According to r2SCAN+rVV10, Cs8AgCu16V7Se32 (space group P1, triclinic) has a bulk modulus of 23 GPa. At the r2SCAN+U level, YMnAlO5 (space group Pbam, orthorhombic) shows a bulk modulus of 196 GPa. At the DFT-r2SCAN level, gamma-Rh2Zn11 shows a bulk modulus of 119 GPa. According to DFT-PBEsol, La2Rh (space group R-3m, rhombohedral) (remark: doubtful: it relaxed to a cell whose proportions differ from the given one's by over 8%) has a bulk modulus of 28 GPa.